| Compound | Space group | System | Theory | Total (electronic + ionic) dielectric constant | experiment |
|---|---|---|---|---|---|
| NaLi3Zn2Cl8 | P1 | - | r2SCAN+rVV10 | 4.4 | - |
| CsRb3H4 | Pm-3m | - | PBEsol | 9.8 | - |
| Sc3Ga3Al2O12 | Ia-3d | - | r²SCAN | 19.4 | - |
| GaAl2N3 | P-3m1 | biaxially strained by +3.6% in the (10-10) plane, cell otherwise fixed | PBEsol | 42.4 | - |
| demicheleite-(I) (bismuth sulfide iodide) | - | - | r2SCAN+rVV10 | 38.8 | - |
| pyrite platinum diphosphide | - | biaxially strained by +3% in the (001) plane | PBEsol | 24.1 | - |
| hexagonal lanthanum(III) chloride | - | biaxially strained by +2.4% in the (0001) plane | PBE | 10.4 | unstrained LaCl3 (hexagonal, P63/m): static permittivity 9.56 (single crystal, along c, 82 K, IR reststrahlen reflection fit) |
| h-BN-type magnesia | - | +0.75% [0001] uniaxial strain | PBE | 7.8 | unstrained MgO (Fm-3m): static permittivity 9.6 (298 K) |
| K2W4O13 | P6 | - | LDA | 39.4 | - |
| Ba2BiBr | R-3m | - | r2SCAN+rVV10 | 14.1 | - |
| FrLaO2 | R3m | - | HSE06 | 23.3 | - |
| YSeF | Pmmn | - | r2SCAN+D4 | 10.4 | - |
| anti-Ruddlesden–Popper Ca4As2O | - | - | PBE | 29.9 | - |
| Sr2IrTaO6 | P21/c | - | r²SCAN | 19.1 | - |
| MgHF | Cmmm | - | HSE06 | 7.3 | - |
| pyrochlore neodymium zirconate | - | - | r²SCAN | 33.3 | static permittivity 23.4 (ceramic) |